Computed values

Crystal  Symmetry  Method  Result
InRuO₄  Pbcn  r²SCAN  unit cell volume (24 atoms) 279.8 Å³; volume per atom 11.66 Å³
Ba₃La₄Se₉  R3  r²SCAN  unit cell volume (hexagonal axes) 1737 Å³; number of formula units Z 3; volume per atom 36.20 Å³
Cu₂CdGeSTe₃  Cm  r2SCAN+D3(BJ)  volume of the conventional unit cell 411.6 Å³; number of formula units Z 2
KNi₃SbO₆  C2/m  r2SCAN+U  cell volume V (44 atoms) 528.0 Å³; volume per atom 12.00 Å³
ScHf₃Zr₄N₈  R-3m  r²SCAN  unit-cell volume (hexagonal axes) 565.9 Å³; number of formula units Z 3; volume per atom 11.79 Å³
CsBaInTe₃  Cmcm  GGA-PBE  unit cell volume (Z = 4) 1141 Å³
Mg₃Ag₃Ga₈  Immm  r²SCAN  unit cell volume (Z = 2) 504.3 Å³
BAl₂As₂Sb  Cm  MACE-MPA-0+D3(BJ) (machine-learned potential)  cell volume V 250.8 Å³; number of formula units Z 2; volume per atom 20.90 Å³